DFT results

KRb2BiF6 in R3 by DFT (LDA) → unit-cell volume (hexagonal axes, Z = 3) 594.9 Å³
Be<sub>2</sub>HgZnSeTe<sub>3</sub> in No. 25 by DFT-HSE06 → unit-cell volume 203.7 Å³, number of formula units Z 1, volume per atom 25.46 Å³
half-Heusler ZrNiGe in F-43m by SG4 → unit-cell volume (Z = 4) 197.2 Å³
Nb5Cr in P4/mmm by PET-OMat-S (machine-learned potential) → unit-cell volume (Z = 1) 103.2 Å³
Pb<sub>3</sub>Zn<sub>3</sub>Sb<sub>2</sub>WO<sub>14</sub> in No. 150 by CHGNet 0.3.0 (machine-learned potential) → unit-cell volume (Z = 1) 360.5 Å³, volume per atom 15.67 Å³
TiMg in Pm-3m by DFT-r2SCAN → unit-cell volume 37.44 Å³, number of atoms in the cell 2
Li<sub>2</sub>Co<sub>2</sub>(SO<sub>4</sub>)<sub>3</sub> in No. 23 by r²SCAN+U → unit-cell volume 491.0 Å³, number of formula units Z 2, volume per atom 12.92 Å³
V<sub>6</sub>PdSn in No. 200 by DFT-r2SCAN → unit-cell volume 118.2 Å³, number of atoms in the cell 8, volume per atom 14.77 Å³
KFe<sub>2</sub>S<sub>2</sub> in No. 139 by DFT-PBEsol → unit-cell volume 165.4 Å³, number of formula units Z 2
aluminum monoxycarbide (Al<sub>2</sub>CO) in No. 122 by DFT-r2SCAN → unit-cell volume (Z = 4) 178.3 Å³
NiPt7 in Fm-3m by DFT-r2SCAN → unit-cell volume (32 atoms) 475.5 Å³, volume per atom 14.86 Å³
lanthanum scandate (LaScO<sub>3</sub>) in No. 74 by MACE-MPA-0 (machine-learned potential) → unit-cell volume 270.5 Å³, number of formula units Z 4, volume per atom 13.53 Å³
SrAl<sub>2</sub>Si<sub>3</sub>S<sub>10</sub> in No. 124 by DFT-r2SCAN → unit-cell volume (Z = 4) 1650 Å³, volume per atom 25.78 Å³
CsFeF<sub>4</sub> in No. 127 by r²SCAN+U → unit-cell volume 199.4 Å³, number of atoms in the cell 12, volume per atom 16.62 Å³
lanthanum yttrium oxide (LaYO<sub>3</sub>) in No. 156 by DFT-PBE → unit-cell volume 76.01 Å³, number of atoms in the cell 5
La2Zr2O7 in Fd-3m by DFT-r2SCAN → unit-cell volume (88 atoms) 1264 Å³, volume per atom 14.36 Å³
CsPrMgCd2S5 in P3m1 by DFT-r2SCAN → unit-cell volume 273.7 Å³, number of formula units Z 1
MgZn<sub>2</sub>As<sub>2</sub> in No. 164 by r²SCAN+rVV10 → unit-cell volume 93.60 Å³, number of formula units Z 1, volume per atom 18.72 Å³
ZrTi<sub>3</sub>N<sub>4</sub>Cl<sub>4</sub> in No. 35 by PBE+D3(BJ) → unit-cell volume (24 atoms) 414.6 Å³
Ba4BiTaO8 in Cmmm by BEEF-vdW → unit-cell volume (Z = 2) 513.4 Å³
ordered In<sub>0.5</sub>Al<sub>0.5</sub>I<sub>2</sub> in No. 121 by HSE06+D3 → unit-cell volume (12 atoms) 490.1 Å³
CaPdTe in No. 187 by DFT-PBEsol → unit-cell volume 71.23 Å³, number of formula units Z 1
Ga7Rh8RuF48 in R-3 by r²SCAN0 → unit-cell volume (hexagonal axes, 192 atoms) 2218 Å³, volume per atom 11.55 Å³
Rb<sub>4</sub>AuBr<sub>3</sub> in No. 65 by PET-OMat-S (machine-learned potential) → unit-cell volume 701.6 Å³, number of atoms in the cell 16, volume per atom 43.85 Å³
Hf<sub>2</sub>AlC in No. 160 by DFT-r2SCAN → unit-cell volume (hexagonal axes) 198.7 Å³, number of atoms in the cell 12, volume per atom 16.56 Å³
silver antimony sulfide (AgSbS<sub>2</sub>) in No. 62 by DFT-r2SCAN → unit-cell volume (16 atoms) 381.0 Å³
MgAgBi in No. 216 by r²SCAN+rVV10 → unit-cell volume (12 atoms) 293.0 Å³
MgZnO2 in R-3m by DFT-r2SCAN → unit-cell volume (hexagonal axes) 228.2 Å³, number of atoms in the cell 24, volume per atom 9.510 Å³
In<sub>4</sub>GaN<sub>2</sub>As<sub>3</sub> in No. 160 by DFT-PBE → unit-cell volume (hexagonal axes, Z = 3) 678.0 Å³
yttrium dialuminide (YAl<sub>2</sub>) in No. 227 by DFT-r2SCAN → unit-cell volume 484.5 Å³, number of formula units Z 8
AgSn4 in Ccce by MACE-MPA-0 (machine-learned potential) → unit-cell volume 528.6 Å³, number of atoms in the cell 20, volume per atom 26.43 Å³
YCuTeSe in P3m1 by DFT-r2SCAN → unit-cell volume 103.4 Å³, number of atoms in the cell 4, volume per atom 25.86 Å³